Computed values

When IrPd2Sn4 (space group #166) is calculated with DFT (r2SCAN), the ε2^inter(0.5 eV) is 28, the ε2^inter(0.75 eV) is 24, the ε2^inter(1 eV) is 32, the ε2^inter(1.25 eV) is 27, the ε2^inter(1.5 eV) is 17 and the ε2^inter(2 eV) is 20.
When HfCo4Ru (space group #216) is calculated with DFT (r2SCAN), the ε2^inter(0.5 eV) is 96, the ε2^inter(0.75 eV) is 92, the ε2^inter(1 eV) is 55, the ε2^inter(1.25 eV) is 38, the ε2^inter(1.5 eV) is 37 and the ε2^inter(2 eV) is 23.
When Mg2Pt5Si (space group #55) is calculated with DFT (r2SCAN), the ε2^inter(3 eV) is 13 and the ε2^inter(5 eV) is 6.7.
We ran DFT (r2SCAN) on La2Pt4AuP3 (space group #115) and found that its ε2^inter(0.5 eV) is 58, its ε2^inter(0.75 eV) is 27, its ε2^inter(1 eV) is 22, its ε2^inter(1.25 eV) is 19, its ε2^inter(1.5 eV) is 13 and its ε2^inter(2 eV) is 16.